- K2TeI6 [P2_1/c, No. 14]: r²SCAN+rVV10 and r²SCAN electron Frohlich coupling 1.86, electron polaron binding 32 meV, electron polaron mass 0.97 m_e, hole Frohlich coupling 2.79, hole polaron binding 49 meV, hole polaron mass 2.9 m_e
- GaScCu2O4 [P-3m1, No. 164]: r2SCAN meta-GGA hole mass (in the ab plane) 1.9 m_e, hole mass (along c) 7.1 m_e
- CrScF6 [Fm-3m, No. 225], (100)-oriented surface, top layer F, then ScCrF4: r²SCAN+U outer atoms move out from slab middle (F) -0.02 Å
- Mn2YbGe2 [I4/mmm, No. 139]: r2SCAN meta-GGA states at the Fermi level 0.48 per eV per atom
- YAl3B3O12H3 [R3, No. 146]: r²SCAN+rVV10 theoretical least direct gap 6.49 eV
- NiCo2 [C2/m, No. 12]: SevenNet-0 (machine-learned potential) (remark: without LO-TO splitting) highest zone-center phonon frequency 260 cm-1
- VB3 [Amm2, No. 38]: r2SCAN meta-GGA shear modulus 242 GPa, Young's modulus 566 GPa, Poisson ratio 0.17, density 4.63 g/cm³, hydrostatic bulk modulus 284 GPa, universal anisotropy index 0.08
- KTlAsSe3 [Pmmn]: r²SCAN+rVV10 interband ε2 (0.5 eV) 0.41, interband ε2 (0.75 eV) 1.7, interband ε2 (1 eV) 1.4, interband ε2 (1.25 eV) 1.3, interband ε2 (1.5 eV) 1.3, interband ε2 (2 eV) 2.2
- CoCu2B2O6 [P2_1/c, No. 14]: r²SCAN+U hole mass (at 5° from the normal to the bc plane) 2.1 m_e, hole mass (at 5° from c) 5.7 m_e
- CrCo2Se4 [C2/m]: r2SCAN meta-GGA theoretical band gap 0.00 eV
- ZnCu2O4 [Fd-3m, No. 227], (100)-oriented surface, top layer a half layer of Zn, then 2 O, from the bulk band edges: r2SCAN meta-GGA surface electron affinity 5.76 eV
- CaB2O(OH)6·2H2O [P-1], neutral H vacancy, site 2i at 0.4 0.42 0.45, H-rich: r²SCAN+rVV10 unrelaxed formation energy 3.06 eV, change of net moment 1 μB
- NiTa8 [I4/mmm, No. 139]: EAM (force field) volume 17.2 Å³/atom
- 2L-CrOBr: r²SCAN+rVV10 work of separation 0.259 J/m², shear stiffness 18.0 GPa/nm, gap between the layers' outermost nuclei 2.90 Å
- chalcopyrite BeSiAs2 [I-42d, No. 122], hole transport: r²SCAN+SOC Seebeck coefficient at 600 K (doping 1e+18 per cm³) 566 μV/K, Seebeck coefficient at 600 K (doping 1e+19 per cm³) 370 μV/K, Seebeck coefficient at 600 K (doping 1e+20 per cm³) 194 μV/K, Seebeck coefficient at 600 K (doping 1e+21 per cm³) 74 μV/K
- Ru2GdGe2 [I4/mmm, No. 139]: r2SCAN meta-GGA reflectance (450 nm) 41 %, reflectance (550 nm) 46 %, reflectance (633 nm) 48 %, reflectance (650 nm) 48 %